## Hf2ZrS4Se2 [P-3m1, #164], neutral zirconium-on-hafnium antisite defect (Zr_{Hf}), 36-atom cell, μ_i = μ_i(pure element)
r2SCAN+D3(BJ) results
remark: doubtful
defect formation enthalpy ΔH_f: 0.06 eV

## ZnSe (zinc monoselenide), neutral zinc vacancy (V_{Zn}), under zinc-rich conditions
r2SCAN+rVV10 results
defect formation enthalpy ΔH_f: 3.67 eV

## TlSbTe2 (thallium antimony ditelluride) [R-3m, #166], neutral thallium vacancy (V_{Tl}), under thallium-rich conditions
r2SCAN+rVV10 results
defect formation enthalpy ΔH_f: 0.67 eV

## chalcopyrite copper aluminium disulphide, neutral copper vacancy (V_{Cu}), under copper-rich conditions
r²SCAN results
defect formation enthalpy ΔH_f: 0.74 eV

## Pt5NiAl9 [P3m1, #156], neutral aluminum vacancy (V_{Al}) (site 4 of 9), 45-atom cell, μ_i = μ_i(pure element)
vdW-DF3-opt2 results
remark: doubtful: it includes the strain energy of another functional's geometry
defect formation enthalpy ΔH_f: 2.14 eV

## SnBiSbTe4, neutral tellurium-on-antimony antisite defect (Te_{Sb}) in a sheet, 28-atom cell, μ_i = μ_i(pure element)
BLYP results
remark: doubtful: it includes the strain energy of another functional's geometry
defect formation enthalpy ΔH_f: 1.05 eV

## MnPd3 [P6_3/mmc, #194], neutral palladium vacancy (V_{Pd}), 24-atom supercell, Mn-rich conditions
HSE06 results
remark: doubtful: it includes the strain energy of another functional's geometry
defect formation enthalpy ΔH_f: 0.62 eV

## La3Pt4Ge2 [C2/m, #12], neutral native germanium interstitial (Ge_{i}), 27-atom cell, μ_i = μ_i(pure element)
BLYP results
remark: doubtful: it includes the strain energy of another functional's geometry
defect formation enthalpy ΔH_f: 1.41 eV

## AgMg2AlS4 [I-42m, #121], neutral magnesium vacancy (V_{Mg}), under magnesium-rich conditions
r²SCAN results
defect formation enthalpy ΔH_f: 5.93 eV

## TiTaWMo [F-43m, #216], neutral molybdenum-on-tungsten antisite defect (Mo_{W}), 32-atom cell, μ_i = μ_i(pure element)
r2SCAN-L results
remark: doubtful: it includes the strain energy of another functional's geometry
defect formation enthalpy ΔH_f: -0.25 eV

## SrLaGe4 [I-4m2, #119], neutral strontium-on-lanthanum antisite defect (Sr_{La}), 30-atom cell, μ_i = μ_i(pure element)
r2SCAN+SOC results
remark: doubtful: it includes the strain energy of another functional's geometry
defect formation enthalpy ΔH_f: 0.62 eV

## BeZnTe2 [P-4m2], neutral H interstitial, 32-atom cell, from the pure elements
r2SCAN+D3(BJ) results
defect formation enthalpy ΔH_f: 1.83 eV